Computed values

Within HSE06+D3, monoclinic Tl$_3$SbTeS$_2$ (Cm) is found to have an E$_{form}$ of -0.3 eV/atom. Within optB88-vdW, tetragonal YSc$_2$N$_3$ (I4/mmm) (remark: doubtful: it includes the strain energy of another functional's geometry) is found to have an E$_{form}$ of -2.1 eV/atom. Heusler GaNbNi$_2$ was studied in r2SCAN meta-GGA, where its E$_{form}$ equals -0.4 eV/atom. Cr$_2$Mn$_3$Si$_3$O$_{12}$ garnet was studied in r2SCAN+U, where its E$_{form}$ equals -2.6 eV/atom. Within r2SCAN meta-GGA, SrPbS2 (P4/mmm) is found to have an E$_{form}$ of -1.6 eV/atom. Within r2SCAN+rVV10, monoclinic Zr$_3$In$_2$S$_8$Br$_2$ (C2/m) is found to have an E$_{form}$ of -1.4 eV/atom. orthorhombic AlBaH$_5$ (Pna2$_1$) was studied in r2SCAN+rVV10, where its E$_{form}$ equals -0.5 eV/atom. tetragonal Mn$_3$Cs$_4$F$_{13}$ (P4/mmm) was studied in r2SCAN meta-GGA, where its E$_{form}$ equals -3.0 eV/atom. Within r2SCAN+rVV10, orthorhombic RuNa$_2$ONBr$_5$ (Pnma) is found to have an E$_{form}$ of -0.9 eV/atom. Within DFT-LDA, cubic ordered AlAs$_{0.75}$P$_{0.25}$ (P-43m) is found to have an E$_{form}$ of -0.5 eV/atom. cubic GaLa$_3$ (Pm-3m) was studied in DFT (PBE), where its E$_{form}$ equals -0.3 eV/atom. orthorhombic RhYSi$_2$ (Cmcm) was studied in r2SCAN meta-GGA, where its E$_{form}$ equals -1.0 eV/atom. tetragonal Fe$_2$BaSe$_4$ (I-4) was studied in r2SCAN+rVV10, where its E$_{form}$ equals -0.9 eV/atom. rhombohedral SnNiF$_6$ (R-3) was studied in r2SCAN+rVV10, where its E$_{form}$ equals -2.6 eV/atom. cubic Os$_2$TaTi (Fm-3m) was studied in r2SCAN meta-GGA, where its E$_{form}$ equals -0.6 eV/atom. Within r2SCAN+rVV10, cubic ordered Cs$_{0.5}$Rb$_{0.5}$Cl (Fm-3m) is found to have an E$_{form}$ of -2.3 eV/atom.